Computed values

| formula | space group | method | size of the spin moment per plutonium atom with spin-orbit interaction included [μB] | total spin mag. moment incl. SO coupling [μB per formula unit] |
|---|---|---|---|---|
| In2GaPuBr6 | R3 | r²SCAN+rVV10 | 4.63 | 4.86 |